Calculated properties

Crystal	Space group	Case	Functional	Remark	Result
Rb₃PdF₆	P2₁/c	-	DFT-r2SCAN	-	cell volume per atom 19 Å^3/atom
K2PdH4	I4/mmm	holes	r²SCAN+SOC	The holes are so heavy that they may hop rather than move in bands, which the calculation assumes	maximum power factor divided by relaxation time at room temperature 12 ×10¹⁰ W/(m K² s); maximum power factor divided by relaxation time at 600 K 11 ×10¹⁰ W/(m K² s); maximum power factor divided by relaxation time at 900 K 9.7 ×10¹⁰ W/(m K² s)